orthorhombic Co3CuMn2Ni2 (space group #69)
functional: BEEF-vdW
remark: doubtful
V/N: 12 A^3/atom

orthorhombic Mo3O12Y2 (space group #32), Cl substituting for O (ClO), site 4c at 0.18 0.37 0.64, in the growth that favours it most
functional: r²SCAN with HSE06 band edges
ΔEf(q = +1) with the Fermi energy at the VBM: -2.02 eV
ΔEf(q = 0) with the Fermi energy at the VBM: 2.04 eV
ΔEf(q = -1) with the Fermi energy at the VBM: 7.52 eV

cubic Bi3Pt (space group #204)
functional: r²SCAN
rigidity modulus: 24 GPa
elastic modulus: 64 GPa

InAsSe3 (space group Cmc21)
functional: r²SCAN+rVV10
effective mass of electrons: 0.26 m0

monoclinic S4SeTl2 (space group #12)
functional: r²SCAN+rVV10
energy above hull (E_hull): 31 meV atom⁻¹
cohesive energy of the solid: 2.99 eV per atom
density: 5.89 g/cm³
E_form (SOC): -0.132 eV per atom

BaCaAs2 (space group P-6m2), (0001) surface, ending in half a plane of Ba over As
functional: r²SCAN+rVV10
remark: The ionisation energy lies outside the usual range, so it may be wrong
isotropic surface stress f (tensile positive): -0.1 N/m

Cs4AuH3 (space group Fmmm)
functional: HSE
calculated bandgap energy: 2.5 eV

Fe2NiCu (space group Pmmm)
functional: r²SCAN + SOC
spin part of the magnetisation: 1.63 T

hexagonal B4VZr (space group #191), 1 + 1 superlattice
functional: r²SCAN
ρλ along the c-axis: 11.62 10⁻¹⁶ Ω m²

monoclinic S4Te2 (space group #12)
functional: r²SCAN+rVV10
total magnetic moment per atom: 0.0 Bohr magnetons per atom

triclinic AlAs2Ga3PSb (space group #1)
functional: SevenNet-0+D3(BJ) (machine-learned potential)
ΔHf: -0.3 eV per atom

monoclinic O13P3Sn3 (space group #11)
functional: r²SCAN
tin 5s density of states at the Fermi energy per eV per tin atom: 0.23
tin 5p density of states at the Fermi energy per eV per tin atom: 0.070
phosphorus 3p density of states at the Fermi energy per eV per phosphorus atom: 0.012
oxygen 2p density of states at the Fermi energy per eV per oxygen atom: 0.034

OZn, complex of Ag substituting for Zn and Mg substituting for Zn (AgZn–MgZn)
functional: PBE0
Eb for Ag(Zn)• + Mg(Zn)× ⇌ (Ag(Zn)-Mg(Zn))• (energy released on pairing): 0.01 eV
Eb for Ag(Zn)× + Mg(Zn)× ⇌ (Ag(Zn)-Mg(Zn))× (energy released on pairing): 0.01 eV
Eb for Ag(Zn)′ + Mg(Zn)× ⇌ (Ag(Zn)-Mg(Zn))′ (energy released on pairing): 0.03 eV

monoclinic AlO6V2 (space group #12)
functional: r²SCAN
remark: doubtful: the average over energy may be far from the value at the Fermi level itself, and can even change the other way
DOS near EF (about ±0.2 eV): 0.272 states/eV per atom

Cu27Se16 (space group P2), (101) surface
functional: r²SCAN
surface energy: 0.3 J/m2

cubic InMg7 (space group #225)
functional: GGA-PBEsol
minimum optical phonon frequency ω_min at the Γ point (imaginary modes negative): 88.07 1/cm
λ: 0.334
electron mean free path (EMFP) at 300 K: 17.12 nm

Si0.7Ca0.3O1.26N0.29 glass
functional: r²SCAN+rVV10
remark: a learned potential made the glass
density: 2.680 g/cm³
Young's modulus E: 86.3 GPa
average cation CN: 4.63
average bond length d_avg: 1.964 Å
ΔE_form: -2.71 eV per atom

Sc2NiRu5B2 (space group P4/mbm)
functional: r²SCAN
interband ε2 at 3 eV: 17
interband ε2 at 5 eV: 10

SrCa3Ru2Ga2 (space group Cm), +3.38% shear strain between [010] and [100]
functional: r²SCAN+SOC
calculated bandgap energy: 0.0 eV

monoclinic La2S4Zn (space group #11)
functional: r²SCAN
energy separation between the two highest valence bands: 0.20 eV

CsCl-type TaW
functional: r²SCAN
DOS near EF (about ±0.4 eV): 0.742 states/eV per atom

triclinic C6H12Li2O12S2 (space group #2), electrons in the conduction band
functional: HSE06 + SOC
remark: The electrons are so heavy that they may hop rather than move in bands, which the calculation assumes
Seebeck coefficient (1e+18 cm⁻³ doping, 300 K): -721 μV K⁻¹
Seebeck coefficient (1e+19 cm⁻³ doping, 300 K): -523 μV K⁻¹
Seebeck coefficient (1e+20 cm⁻³ doping, 300 K): -325 μV K⁻¹
Seebeck coefficient (1e+21 cm⁻³ doping, 300 K): -125 μV K⁻¹

tetragonal KNaTe2Zn (space group #119)
functional: WC
remark: without LO-TO splitting
highest optical phonon frequency at Γ: 239 1/cm

Sr2Pt2Ga3Sn (space group Cm)
functional: r²SCAN
calculated bandgap energy: 0.0 eV

Y2NiAg3 (space group Pmm2)
functional: r²SCAN
interband ε2 at 0.5 eV: 59
interband ε2 at 0.75 eV: 52
interband ε2 at 1 eV: 36
interband ε2 at 1.25 eV: 24
interband ε2 at 1.5 eV: 20
interband ε2 at 2 eV: 13

Hf18.18N18.18O45.45Si18.18 glass, La substituting for Hf (LaHf), mean over sites
functional: HSE
remark: this method missed its lab check in oxides; a learned potential made the glass; only 2 of 6 sites gave a value
Et − EV, vertical transition -1 → 0: -0.03 eV
vertical trap depth below the conduction band edge for q = -1 → 0: 4.33 eV

ThP2S6 (space group P42/m), at 300 K
functional: r²SCAN+rVV10
median free path of the heat carriers: 58 nm
median phonon group velocity (heat-carrying modes): 1.9 km s⁻¹
median τph (heat carriers): 29 ps

orthorhombic La5Sn4 (space group #62)
functional: r²SCAN
net spin magnetic moment including spin–orbit interaction: 0.86 μB per formula unit

KLiThS3 (space group Cmcm)
functional: r²SCAN+rVV10
electron DOS effective mass: 1.0 m0
electron effective density of states (Nc) at 300 K: 2.5e+19 cm⁻³
ΔE to next CB: 0.22 eV
effective mass of holes: 1.9 m0
hole DOS effective mass: 5.6 m0
effective valence band density of states (300 K): 3.3e+20 cm⁻³

rhombohedral Ni3Si4 (space group #166), compare: mixture
functional: LDA against the same mixture relaxed again
energy above the competing phase assemblage in the local-density approximation: 48 meV atom⁻¹

FrGdMnSe3 (space group Cmcm)
functional: r²SCAN+rVV10
EFG Vzz (Mn): -3.46 ×10²¹ V/m²
ηQ(Mn): 0.28
magnitude of e²qQ/h at the Mn site: 27.6 MHz
position of the highest-frequency peak in the manganese NQR spectrum: 8.15 MHz

1L-GaTe in contact with PtTe2
functional: r²SCAN+rVV10
work of separation without relaxation: 0.292 J/m2
vertical separation dz at the interface: 3.351 Å
contact work function: 4.408 eV
vacuum level with the sheet relative to that without it: -0.084 eV